First-principles data

rhombohedral KNi<sub>2</sub>S<sub>3</sub> [No. 166] by r2SCAN, of the electrons alone -> index of refraction 3.135
orthorhombic KBaVO<sub>4</sub> [No. 62] by r2SCAN, of the electrons alone, at long wavelengths -> index of refraction 1.787, optical anisotropy Δn 0.039
hexagonal LaB<sub>2</sub>N<sub>3</sub> [No. 193] by r2SCAN, of the electrons alone, at long wavelengths -> index of refraction 2.351, optical anisotropy Δn 0.143
Na2Pb2Te3 [R-3m] by r2SCAN, of the electrons alone, at long wavelengths -> index of refraction 3.246, optical anisotropy Δn 0.646
tetragonal Na<sub>5</sub>LuW<sub>4</sub>O<sub>16</sub> [No. 88] by r2SCAN, of the electrons alone, at long wavelengths -> index of refraction 1.748, optical anisotropy Δn 0.017
cubic RbLiBeF<sub>4</sub> [No. 216] by r2SCAN, of the electrons alone, at long wavelengths -> index of refraction 1.319, optical anisotropy Δn 0.000
monoclinic vanadium dioxyfluoride [No. 9] by r2SCAN, of the electrons alone, at long wavelengths -> index of refraction 2.126, optical anisotropy Δn 0.380
rhombohedral Cs<sub>8</sub>Ta<sub>7</sub>SbF<sub>48</sub> [No. 148] by r2SCAN, of the electrons alone, at long wavelengths -> index of refraction 1.430, optical anisotropy Δn 0.000
orthorhombic LiDyTi<sub>2</sub>O<sub>6</sub> [No. 31] by r2SCAN, of the electrons alone, at long wavelengths -> index of refraction 2.294, optical anisotropy Δn 0.147
cubic RaBa<sub>3</sub>O<sub>4</sub> [No. 221] by r2SCAN, of the electrons alone, at long wavelengths -> index of refraction 1.973, optical anisotropy Δn 0.000
reidite (ZrSiO4) [I41/a] by r2SCAN, of the electrons alone, at long wavelengths -> index of refraction 2.055, optical anisotropy Δn 0.011 [experimental value: ZrSiO4 (zircon, I41/amd): refractive index 1.95 (average value), size of the birefringence 0.055 (single crystal, visible)]
triclinic KHgSnF<sub>6</sub> [No. 2] by r2SCAN, of the electrons alone, at long wavelengths -> index of refraction 1.573, optical anisotropy Δn 0.191
tetragonal Ba<sub>2</sub>HfTiO<sub>6</sub> [No. 99] by r2SCAN, of the electrons alone, at long wavelengths -> index of refraction 2.183, optical anisotropy Δn 0.071
monoclinic RbVMoO<sub>6</sub> [No. 9] by r2SCAN, of the electrons alone, at long wavelengths -> index of refraction 2.210, optical anisotropy Δn 0.130
benitoite (BaTiSi<sub>3</sub>O<sub>9</sub>) by r2SCAN, of the electrons alone, at long wavelengths -> index of refraction 1.770, optical anisotropy Δn 0.047 [experimental value: refractive index 1.76 (benitoite, at 589 nm, birefringent, single value), size of the birefringence 0.047 (benitoite, single crystal, natural gem)]
trigonal yttrium oxyfluoride by HSE06+D3, of the electrons alone, at long wavelengths -> index of refraction 1.763, optical anisotropy Δn 0.057 [experimental value: YOF (orthorhombic): refractive index 1.76 (at 589 nm)]
cubic Cs<sub>3</sub>GaF<sub>6</sub> [No. 225] by r2SCAN, of the electrons alone, at long wavelengths -> index of refraction 1.500, optical anisotropy Δn 0.000
orthorhombic lithium perchlorate [No. 63] by r2SCAN, of the electrons alone -> index of refraction 1.534, optical anisotropy Δn 0.012
orthorhombic Ag<sub>5</sub>PS<sub>4</sub>Cl<sub>2</sub> [No. 38] by r2SCAN, of the electrons alone -> index of refraction 2.391, optical anisotropy Δn 0.125
cubic aluminum hydride [No. 221] by r2SCAN, of the electrons alone, at long wavelengths -> index of refraction 1.890, optical anisotropy Δn 0.000
Bi2TeS2 [R3m] by r2SCAN, of the electrons alone, at long wavelengths -> index of refraction 3.688, optical anisotropy Δn 1.137
rhombohedral sodium hexafluoroarsenate [No. 148] by r2SCAN, of the electrons alone, at long wavelengths -> index of refraction 1.359, optical anisotropy Δn 0.002
tetragonal Nd<sub>2</sub>TiN<sub>2</sub>S<sub>2</sub> [No. 139] by r2SCAN, of the electrons alone, at long wavelengths -> index of refraction 3.226, optical anisotropy Δn 0.426
hexagonal Sr<sub>6</sub>CaH<sub>12</sub>Br<sub>2</sub> [No. 174] by r2SCAN, of the electrons alone, at long wavelengths -> index of refraction 1.954, optical anisotropy Δn 0.015